Computed values

formula & space group & functional & remark & net magnetic moment per f.u. [μ_B] \\
\hline
monoclinic Fe₃F₈·2H₂O & C2/m & r²SCAN+U & the magnetic order is undecided & 4.00 \\
trigonal Ba₃CaFeRuO₉ & P3m1 & PBEsol & doubtful: two programs disagree under PBEsol & 0.00 \\
Zn2InPN4 & Pmn21 & r2SCAN & - & 0.00 \\
CrTi2SiC4 & P3m1 & PBEsol & another spin order may be lower & 1.95 \\
cubic CuRh₂O₄ & Fd-3m & PW91 & - & 0.00 \\
D03 triiron silicide & - & r²SCAN+SOC & - & 6.56 \\
tetragonal Li₁₃Ta₄O₁₆F & I4/m & r²SCAN+rVV10 & - & 0.00 \\
monoclinic KSbS₂ & C2/c & r²SCAN+rVV10 & - & 0.00 \\
K2IrCl2Br4 & I4/mmm & r²SCAN+SOC & another spin order may be lower & 0.51 \\
marcasite-type FeSe2 & Pnnm & PBE+D3 & - & 0.00 \\
triclinic AgMnInTe₃ & P1 & MVS & - & 0.00 \\
tetragonal La₂CoN₂ & I4/mmm & r2SCAN & the magnetic order is undecided & 0.00 \\
monoclinic rubidium dititanate & C2/m & r2SCAN & - & 0.00 \\
Mo3Fe & Pm-3n & HISS & other calculations of this phase find no net moment & 2.95 \\
tetragonal BaSrSn₂Ge₂Sb₂As₂ & P4₂ & HSE06 & - & 0.00 \\
monoclinic RbHg₃Br₇ & C2/m & r²SCAN+rVV10 & - & 0.00 \\
Na2CuPdBr6 & P21/c & r²SCAN+U+rVV10 & - & 0.00 \\
Sr2CuF8 & C2/m & PBEsol+U & - & 1.00 \\
VTaO4 & P2/c & HSE06 & other calculations of this phase find no net moment & 2.00 \\
TiFe & Pm-3m & r2SCAN & - & 0.00 \\
orthorhombic Ti₃Ag₃Au & Amm2 & optB88-vdW & another spin order may be lower & 0.51 \\
triclinic VSnSe₄ & P-1 & r²SCAN+D3(BJ)-ATM & another spin order may be lower & 1.14 \\
orthorhombic K₃Ba₃AsP₂ & Cmcm & r²SCAN+rVV10 & - & 0.00 \\
orthorhombic Hg₂TeO₅ & Pna2₁ & r2SCAN & - & 0.00 \\